Simulation summary

- ordered Zn2Ga0.5Al2.5S6 (space group P1, No. 1): DFT (r2SCAN) cell volume V (22 atoms) 474.5 Å³
- HfScCu (space group P4/mmm, No. 123): DFT-LDA cell volume V 105.8 Å³, number of atoms in the cell 6
- LaY7N8 (space group Fm-3m, No. 225): DFT (r2SCAN) cell volume V (Z = 4) 971.5 Å³
- BaNiS3 (space group P63/mmc): MACE-MPA-0 (machine-learned potential) cell volume V (Z = 2) 213.0 Å³
- Ti2ZnSn (space group P4/mmm, No. 123): DFT (PBEsol) cell volume V 66.48 Å³, number of atoms in the cell 4, volume per atom 16.62 Å³
- Li2PdH3 (space group Cmmm): DFT (r2SCAN) cell volume V (Z = 4) 186.2 Å³
- zinc-blende gallium nitride (space group F-43m, No. 216): DFT (PBEsol) cell volume V (Z = 4) 90.93 Å³, volume per atom 11.37 Å³
- ZrTaW (space group Imma, No. 74): PET-OMAD-S (machine-learned potential) cell volume V 222.4 Å³, number of atoms in the cell 12